Calculations on CuHgSCl [Pmma] with r2SCAN+D3 yield a unit cell volume of 354.1 Å³ and a number of formula units Z of 4. With r2SCAN+rVV10, we obtain for C18H8B2N4O4 [P-1, no. 2] a unit cell volume (Z = 1) of 393.2 Å³. With DFT (r2SCAN), we obtain for Pb2In3Cl7 [Cmc21] a unit cell volume of 1566 Å³ and a number of atoms in the cell of 48. Calculations on Al6Ni2VTi3 [P2/m, no. 10] with DFT-PBE yield a unit cell volume (12 atoms) of 174.8 Å³ and a volume per atom of 14.56 Å³. Calculations on half-Heusler AlLiGe with DFT (r2SCAN) yield a unit cell volume of 212.9 Å³ and a number of atoms in the cell of 12. Calculations on PdPtGe [I-4m2] with DFT (r2SCAN) yield a unit cell volume (6 atoms) of 99.06 Å³. Calculations on TiWMoRuO8 [Pm, no. 6] with PET-OMat-S (machine-learned potential) (remark: doubtful: it relaxed to a cell whose proportions differ from the given one's by over 8%) yield a unit cell volume of 138.6 Å³ and a number of formula units Z of 1. Calculations on AlGaPSb [P3m1, no. 156] with PET-MAD-S 1.6 (machine-learned potential) yield a unit cell volume of 99.09 Å³ and a number of formula units Z of 1. Calculations on FeClF [P42/mmc] with r2SCAN+U yield a unit cell volume of 101.9 Å³ and a number of formula units Z of 2. With r2SCAN+rVV10, we obtain for RuBiAgO4 [P-1, no. 2] a unit cell volume of 907.2 Å³ and a number of formula units Z of 10. Calculations on PdTiB [Cmcm, no. 63] with DFT (r2SCAN) yield a unit cell volume (Z = 4) of 142.8 Å³. With r2SCAN+rVV10, we obtain for Mn3MgTe4 [Fdd2, no. 43] a unit cell volume (64 atoms) of 1579 Å³.